Computed values

r²SCAN shifted to the HSE06 gap gives monoclinic ScB3O6 in C2 a long-wavelength index of refraction of 1.62, an ε_inf of 2.63, a 589 nm refractive index of 1.64, a long-wavelength refractive-index anisotropy of 0.095, a refractive-index anisotropy at 589 nm of 0.098 and a reciprocal dispersive power of 58.
r²SCAN+rVV10 shifted to the HSE06 gap gives triclinic K2Cu2Cl7 in P-1 a long-wavelength index of refraction of 2.99, an ε_inf of 8.95, a 589 nm refractive index of 1.37, a long-wavelength refractive-index anisotropy of 2.136, a refractive-index anisotropy at 589 nm of 0.743 and a photon energy at which the direct absorption coefficient reaches 1 μm⁻¹ of 0.84 eV.
r²SCAN shifted to the HSE06 gap gives NaPuO2 in C2/c a long-wavelength index of refraction of 2.24, an ε_inf of 5.00, a 589 nm refractive index of 2.83, a long-wavelength refractive-index anisotropy of 0.285, a refractive-index anisotropy at 589 nm of 0.827 and a photon energy at which the direct absorption coefficient reaches 1 μm⁻¹ of 2.05 eV.
r²SCAN+rVV10 shifted to the HSE06 gap predicts that triclinic C16H26Co2O4P2 in P-1 has a long-wavelength index of refraction of 1.77, an ε_inf of 3.14, a 589 nm refractive index of 1.82, a long-wavelength refractive-index anisotropy of 0.117, a refractive-index anisotropy at 589 nm of 0.140 and a reciprocal dispersive power of 24.
r²SCAN shifted to the HSE06 gap predicts that monoclinic NaBiP4O12 in P2_1/c has a long-wavelength index of refraction of 1.68, an ε_inf of 2.83, a 589 nm refractive index of 1.70, a long-wavelength refractive-index anisotropy of 0.043, a refractive-index anisotropy at 589 nm of 0.046 and a reciprocal dispersive power of 52.
r²SCAN shifted to the HSE06 gap gives orthorhombic PbMgCdO4 in Imma a long-wavelength index of refraction of 2.10, an ε_inf of 4.39, a 589 nm refractive index of 2.31, a long-wavelength refractive-index anisotropy of 0.107, a refractive-index anisotropy at 589 nm of 0.042 and a photon energy at which the direct absorption coefficient reaches 1 μm⁻¹ of 2.19 eV.
r²SCAN+rVV10 shifted to the HSE06 gap gives triclinic C18H30N8NiO10 in P-1 a long-wavelength index of refraction of 1.75, an ε_inf of 3.08, a 589 nm refractive index of 1.82, a long-wavelength refractive-index anisotropy of 0.462, a refractive-index anisotropy at 589 nm of 0.567 and a reciprocal dispersive power of 15.
r²SCAN+U+rVV10 shifted to the HSE06 gap predicts that monoclinic Cs3InV2Cl9 in C2/m has a long-wavelength index of refraction of 2.41, an ε_inf of 5.80, a 589 nm refractive index of 1.89, a long-wavelength refractive-index anisotropy of 1.205, a refractive-index anisotropy at 589 nm of 0.432 and a photon energy at which the direct absorption coefficient reaches 1 μm⁻¹ of 0.94 eV.